crystal & space group & case & functional & result \\
\hline
K3Li & Fm-3m & - & WC & electronic density of states near the Fermi level (within about 0.4 eV) 0.683 states/eV per atom \\
TaMo & P4/nmm & - & PET-OMAD-S (machine-learned potential) & mean atomic volume 16 A^3/atom \\
Sr2Cr(BO3)2 & C2/m & - & r²SCAN+rVV10 & calculated minimum direct energy gap 0.27 eV \\
+2% strained surface with H-Si(NH)-O-Si(O)-OCH3 dimers & - & - & VASP (PBE, initial state) & N 1s CLS -0.84 eV; Si(2p) core-electron binding energy shift at the right atom 0.79 eV \\
ScAl2N3 & P3m1 & +2% uniaxial strain along [0001] & GGA-PBEsol & modulus of rigidity (Hill average) 57.14 GPa; E_Hill 153.9 GPa; elastic modulus C11 306.5 GPa; elastic modulus C12 111.3 GPa; elastic modulus C13 76.99 GPa \\
Li2CrCl2F2 & Fdd2 & - & r²SCAN+U & density ρ 2.62 g/cm³ \\
In3Ta3O6(BO3)2 & P31m & - & r²SCAN+rVV10 & net magnetic moment μ 0.0 Bohr magnetons per atom \\
manganese metagermanate (MnGeO3) & Pnna & - & r²SCAN+U & saturation magnetization 0.00 T; lowest energy among non-FM spin configurations, referenced to FM -37.5 meV per magnetic atom \\